First-principles data

According to r2SCAN meta-GGA, Si2GeO6 [C222, no. 21] has a unit-cell volume (Z = 2) of 261.4 Å³.
At the SevenNet-0 (machine-learned potential) level, CoNiAl6 [R3m, no. 160] shows a unit-cell volume (hexagonal axes) of 356.3 Å³ and a number of formula units Z of 3.
At the HSEsol level, Rb2AlS2I [Cmmm, no. 65] shows a unit-cell volume of 915.6 Å³ and a number of formula units Z of 4.
At the HSE06 hybrid DFT level, CsO3Br [R3m, no. 160] shows a unit-cell volume (hexagonal axes) of 317.3 Å³ and a number of formula units Z of 3.
According to GGA-PBEsol, Zr7TiNi8BAs7 [Pm, no. 6] has a unit-cell volume (Z = 1) of 346.6 Å³.
According to GGA-PBEsol, HfTiMoN3 [P3m1] has a unit-cell volume (Z = 1) of 61.03 Å³.
According to rev-vdW-DF2, TlSbTe2 [R-3m] has a unit-cell volume (hexagonal axes, Z = 3) of 405.7 Å³ and a volume per atom of 33.81 Å³.
At the GGA-PBEsol level, YAgSi [Pnma, no. 62] shows a unit-cell volume of 232.3 Å³, a number of formula units Z of 4 and a volume per atom of 19.36 Å³.
At the r2SCAN+D3(BJ)-ATM level, Pt2AgGa [Fmmm, no. 69] shows a unit-cell volume (16 atoms) of 243.5 Å³.
According to PET-OMat-S (machine-learned potential), rhombohedral perovskite LAO has a unit-cell volume (hexagonal axes) of 334.2 Å³ and a number of atoms in the cell of 30.
At the GGA-PBEsol level, Ga2Al4N3As3 [P3m1, no. 156] shows a unit-cell volume of 195.8 Å³, a number of atoms in the cell of 12 and a volume per atom of 16.31 Å³.
According to r2SCAN meta-GGA, RbAg(SO4)2 [C2/m, no. 12] has a unit-cell volume (Z = 2) of 345.1 Å³.
At the r2SCAN meta-GGA level, AlGe5 [Pmma] shows a unit-cell volume (72 atoms) of 1568 Å³.
According to PET-OMat-S+D3(BJ) (machine-learned potential), 2H-WSSe [P6_3mc, no. 186] has a unit-cell volume of 112.3 Å³ and a number of formula units Z of 2.
According to rVV10, Sb2S2Te [R3m, no. 160] has a unit-cell volume (hexagonal axes, Z = 3) of 417.3 Å³ and a volume per atom of 27.82 Å³.
At the MACE-MPA-0 (machine-learned potential) level, Ti5Al3 [Fmmm, no. 69] shows a unit-cell volume of 531.3 Å³ and a number of formula units Z of 4.
At the r2SCAN meta-GGA level, BaPd2Ge [R-3m, no. 166] shows a unit-cell volume (hexagonal axes, 12 atoms) of 281.8 Å³.
According to r2SCAN meta-GGA, Li3Ba2AgTe4 [Pmc2_1, no. 26] has a unit-cell volume (20 atoms) of 593.8 Å³.
According to r2SCAN meta-GGA, MgCoNi3O8 [R-3m] has a unit-cell volume (hexagonal axes, Z = 3) of 390.2 Å³.
At the r2SCAN meta-GGA level, KPt2N [P4/mmm, no. 123] shows a unit-cell volume of 86.12 Å³, a number of atoms in the cell of 4 and a volume per atom of 21.53 Å³.
According to PET-OMat-S (machine-learned potential), MoRu4Cu [I422, no. 97] has a unit-cell volume of 173.4 Å³ and a number of formula units Z of 2.
At the r2SCAN meta-GGA level, PtCu2 [C2/m, no. 12] shows a unit-cell volume of 154.3 Å³, a number of atoms in the cell of 12 and a volume per atom of 12.86 Å³.
At the GGA-PBEsol level, TaRe2B [Cmcm, no. 63] shows a unit-cell volume of 206.6 Å³ and a number of formula units Z of 4.
At the PBE+D3(BJ) level, tetragonal BiOCl [P4/nmm] shows a unit-cell volume of 111.9 Å³ and a number of formula units Z of 2.